We ran PBEsol on AsRhZr (No. 216) and found that its bulk modulus is 164 GPa. We ran r2SCAN+U on SrLa2Fe2O7 (I4/mmm) and found that its electron mass (in the ab plane) is 13 m_e and its electron mass (along c) is 9.5 m_e. When In3RhZr12 (No. 123) is calculated with r2SCAN, the field gradient Vzz (Rh) is 3.15 ×10²¹ V/m² and the field gradient's asymmetry (Rh) is 0.00. When Zr2Ni3Sn2 (R3m) is calculated with r2SCAN, the formation energy is -0.6 eV/atom. We ran r2SCAN on Ag5CaZn7 (No. 44) and found that its unscreened plasma energy of free electrons is 5.48 eV, its least unscreened plasma energy over polarisations is 5.28 eV, its lowest plasmon is 9.51 eV, its plasmonic quality −ε1/ε2 at 633 nm is 2.5, its sunlight absorbed by an opaque piece is 16 % and its daylight through a 10 nm film is 34 %. We ran r2SCAN on Ge3Mn4Tc (No. 162) and found that its bulk modulus is 125 GPa. When C14H16O4S (No. 2) is calculated with r2SCAN+rVV10 shifted to the HSE06 gap, the refractive index at 589 nm (at 19° from a) is 1.62, the refractive index at 589 nm (at 30° from c) is 1.80 and the refractive index at 589 nm (at 9° from b) is 1.90. When La3Cu4Ge4 (Immm) is calculated with r2SCAN, the states at the Fermi level per eV per atom of its element (La 5d) is 0.40, the states at the Fermi level per eV per atom of its element (La 4f) is 0.048, the states at the Fermi level per eV per atom of its element (Cu 3d) is 0.11, the states at the Fermi level per eV per atom of its element (Ge 4s) is 0.011 and the states at the Fermi level per eV per atom of its element (Ge 4p) is 0.25.